Computed values

[r2SCAN] CaBrO₂(ClO₂) [C2]: magnetic moment = 0.00 μB per formula unit
[MS-PBEl] Fe2MnPd [Fm-3m]: magnetic moment = 9.68 μB per formula unit
[HSE06] Ni₂MnTaO₆ [R3] (remark: another spin order may be lower): magnetic moment = 4.0 μB per formula unit
[MS-PBEl] LaFe₇O₁₂ [Im3̄] (remark: other calculations of this phase find no net moment): magnetic moment = 13.0 μB per formula unit
[B3LYP] cubanite (CuFe2S3) [Pnma] (remark: in its own antiferromagnetic order): magnetic moment = 0.00 μB per formula unit
[HSE06] CoCuPt8 [Cmmm] (remark: another spin order may be lower): magnetic moment = 5.77 μB per formula unit
[r2SCAN] TaFeAl₂ [Pnma]: magnetic moment = 0.00 μB per formula unit
[PBE] Li3Pt2 [R-3m]: magnetic moment = 0.00 μB per formula unit